First-principles data

With r2SCAN+rVV10, we obtain for Sr2SnWO6 (space group P-1, triclinic) a net magnetic moment of 0.00 μB per formula unit.
Calculations on Rb4FeSbCl12 (space group P4/mmm, tetragonal) with DFT-PBE (remark: other calculations of this phase find no net moment) yield a total spin moment of 4.99 μB per formula unit.